{"formula": "NiAs-type BeSe", "xc": "MN15-L", "computed band gap [eV]": 1.08, "lab value": "BeSe (F-43m): band gap = 4.2 eV"}